{"formula": "barium titanium selenide (BaTiSe3)", "sg": "C222₁", "xc": "r2SCAN+rVV10", "convex hull distance ΔE_hull [meV atom⁻¹]": 0.0, "cohesive energy per atom [eV per atom]": 4.83, "density of states at the Fermi level [per eV per atom]": 0.05, "unrenormalised electronic heat capacity coefficient [mJ/(mol K²)]": 0.65, "crystallographic density Dx [g/cm³]": 5.43}
{"formula": "GaMn₄CuSe₈", "sg": "F4̄3m", "xc": "r2SCAN meta-GGA", "convex hull distance ΔE_hull [meV atom⁻¹]": 20, "cohesive energy per atom [eV per atom]": 3.56, "density of states at the Fermi level [per eV per atom]": 0.37, "unrenormalised electronic heat capacity coefficient [mJ/(mol K²)]": 12.3, "crystallographic density Dx [g/cm³]": 5.47}
{"formula": "V₇As₄", "sg": "C2/m", "xc": "r2SCAN meta-GGA", "convex hull distance ΔE_hull [meV atom⁻¹]": 55, "cohesive energy per atom [eV per atom]": 4.55, "density of states at the Fermi level [per eV per atom]": 0.65, "unrenormalised electronic heat capacity coefficient [mJ/(mol K²)]": 16.7, "crystallographic density Dx [g/cm³]": 6.89}
{"formula": "CuPd₂Ca₂", "sg": "Immm", "xc": "r2SCAN meta-GGA", "convex hull distance ΔE_hull [meV atom⁻¹]": 0.0, "cohesive energy per atom [eV per atom]": 3.83, "density of states at the Fermi level [per eV per atom]": 0.31, "unrenormalised electronic heat capacity coefficient [mJ/(mol K²)]": 3.65, "crystallographic density Dx [g/cm³]": 5.77}
{"formula": "Ca₆SbSe₄", "sg": "Cmcm", "xc": "r2SCAN+rVV10", "convex hull distance ΔE_hull [meV atom⁻¹]": 52, "cohesive energy per atom [eV per atom]": 4.38, "density of states at the Fermi level [per eV per atom]": 0.04, "unrenormalised electronic heat capacity coefficient [mJ/(mol K²)]": 0.9, "crystallographic density Dx [g/cm³]": 3.67, "formation energy per atom including spin-orbit coupling [eV per atom]": -1.937}
{"formula": "PaAs2", "sg": "P4/nmm", "xc": "r2SCAN meta-GGA", "convex hull distance ΔE_hull [meV atom⁻¹]": 0.0, "cohesive energy per atom [eV per atom]": 5.10, "density of states at the Fermi level [per eV per atom]": 0.61, "unrenormalised electronic heat capacity coefficient [mJ/(mol K²)]": 4.29, "crystallographic density Dx [g/cm³]": 9.65, "formation energy per atom including spin-orbit coupling [eV per atom]": -1.086}
{"formula": "Hf2CoGa", "sg": "P21/m", "xc": "r2SCAN meta-GGA", "convex hull distance ΔE_hull [meV atom⁻¹]": 82, "cohesive energy per atom [eV per atom]": 5.50, "density of states at the Fermi level [per eV per atom]": 0.50, "unrenormalised electronic heat capacity coefficient [mJ/(mol K²)]": 4.76, "crystallographic density Dx [g/cm³]": 11.65, "formation energy per atom including spin-orbit coupling [eV per atom]": -0.431}
{"formula": "La2Rh2Zn15", "sg": "R-3m", "xc": "r2SCAN meta-GGA", "convex hull distance ΔE_hull [meV atom⁻¹]": 28, "cohesive energy per atom [eV per atom]": 2.51, "density of states at the Fermi level [per eV per atom]": 0.35, "unrenormalised electronic heat capacity coefficient [mJ/(mol K²)]": 15.8, "crystallographic density Dx [g/cm³]": 7.92}
{"formula": "InPd₄Sc₂Y", "sg": "R3̄m", "xc": "r2SCAN meta-GGA", "convex hull distance ΔE_hull [meV atom⁻¹]": 58, "cohesive energy per atom [eV per atom]": 4.73, "density of states at the Fermi level [per eV per atom]": 0.52, "unrenormalised electronic heat capacity coefficient [mJ/(mol K²)]": 9.84, "crystallographic density Dx [g/cm³]": 8.04}
{"formula": "Sn₃Pd₄YLa₂", "sg": "P4̄m2", "xc": "r2SCAN meta-GGA", "convex hull distance ΔE_hull [meV atom⁻¹]": 65, "cohesive energy per atom [eV per atom]": 4.71, "density of states at the Fermi level [per eV per atom]": 0.73, "unrenormalised electronic heat capacity coefficient [mJ/(mol K²)]": 17.3, "crystallographic density Dx [g/cm³]": 8.08, "formation energy per atom including spin-orbit coupling [eV per atom]": -0.889}
{"formula": "PtPdSe₄", "sg": "C2/m", "xc": "r2SCAN+rVV10", "convex hull distance ΔE_hull [meV atom⁻¹]": 3, "cohesive energy per atom [eV per atom]": 3.94, "density of states at the Fermi level [per eV per atom]": 0.31, "unrenormalised electronic heat capacity coefficient [mJ/(mol K²)]": 4.44, "crystallographic density Dx [g/cm³]": 8.40, "formation energy per atom including spin-orbit coupling [eV per atom]": -0.376}
{"formula": "ZnCuMg₆Ba₂", "sg": "Fm3̄m", "xc": "r2SCAN meta-GGA", "convex hull distance ΔE_hull [meV atom⁻¹]": 92, "cohesive energy per atom [eV per atom]": 2.01, "density of states at the Fermi level [per eV per atom]": 0.32, "unrenormalised electronic heat capacity coefficient [mJ/(mol K²)]": 7.5, "crystallographic density Dx [g/cm³]": 3.28}
{"formula": "Al₅ZnRh₆", "sg": "Cmmm", "xc": "r2SCAN meta-GGA", "convex hull distance ΔE_hull [meV atom⁻¹]": 0.0, "cohesive energy per atom [eV per atom]": 5.43, "density of states at the Fermi level [per eV per atom]": 0.14, "unrenormalised electronic heat capacity coefficient [mJ/(mol K²)]": 4.0, "crystallographic density Dx [g/cm³]": 8.58}
{"formula": "Ga₂Zn₂ScSr", "sg": "P3̄m1", "xc": "r2SCAN meta-GGA", "convex hull distance ΔE_hull [meV atom⁻¹]": 0.0, "cohesive energy per atom [eV per atom]": 2.95, "density of states at the Fermi level [per eV per atom]": 0.38, "unrenormalised electronic heat capacity coefficient [mJ/(mol K²)]": 5.34, "crystallographic density Dx [g/cm³]": 5.34}
{"formula": "AuSr₂Sb₂", "sg": "C2/m", "xc": "r2SCAN+rVV10", "convex hull distance ΔE_hull [meV atom⁻¹]": 79, "cohesive energy per atom [eV per atom]": 3.65, "density of states at the Fermi level [per eV per atom]": 0.07, "unrenormalised electronic heat capacity coefficient [mJ/(mol K²)]": 0.80, "crystallographic density Dx [g/cm³]": 6.66, "formation energy per atom including spin-orbit coupling [eV per atom]": -0.990}
{"formula": "OsLaCaO₆", "sg": "P312", "xc": "r2SCAN meta-GGA", "convex hull distance ΔE_hull [meV atom⁻¹]": 62, "cohesive energy per atom [eV per atom]": 5.77, "density of states at the Fermi level [per eV per atom]": 0.43, "unrenormalised electronic heat capacity coefficient [mJ/(mol K²)]": 9.09, "crystallographic density Dx [g/cm³]": 5.88, "formation energy per atom including spin-orbit coupling [eV per atom]": -2.314}